First-principles data

| Compound | Symmetry | Theory | Result |
|---|---|---|---|
| lanthanum silver fluoride LaAg$_3$F$_{12}$ | R-3c | HSE | calculated minimum direct energy gap 3.61 eV; calculated energy gap including spin-orbit interaction 3.54 eV |
| C$_{11}$H$_{11}$NO$_3$ | P-1 | HSE | calculated minimum direct energy gap 3.31 eV; calculated energy gap including spin-orbit interaction 3.29 eV |
| C$_{11}$H$_{12}$O$_7$S | P2$_1$/m | HSE | calculated minimum direct energy gap 4.53 eV; calculated energy gap including spin-orbit interaction 4.49 eV |
| GaGeMoO$_6$ | P4$_2$nm | HSE | calculated minimum direct energy gap 2.45 eV |